DFT results

Calculations on Nb$_3$Ni$_2$AgAl$_{15}$ [Cm, #8] with r2SCAN yield a density of 4.536 g/cm³, a mean distance to the nearest neighbour of 2.667 Å, a lattice constant a of 5.036 Å, a lattice constant b of 8.737 Å, a lattice constant c of 15.22 Å and a β of the conventional cell of 96.38 °.
Calculations on amorphous Ge48Te52 with r²SCAN+rVV10 (remark: a learned potential made the glass) yield a density of 5.561 g/cm³, a Young's modulus of 30.863 GPa, a mean coordination of 2.967, a mean bond length of 2.712 Å and a formation energy of 0.061 eV/atom.
Calculations on Sc3BiSb2 [P-3m1] with r2SCAN yield a density of 6.25 g/cm³, an energy above competing phases of 6 meV/atom, a cohesive energy of 4.27 eV/atom and a states at Fermi level of 0.15 per eV per atom.
Calculations on AgMg$_2$InTe$_4$ [I$\bar{4}$2m, #121] with r²SCAN+rVV10 yield a density of 4.83 g/cm³, an energy above competing phases of 9 meV/atom and a cohesive energy of 3.09 eV/atom.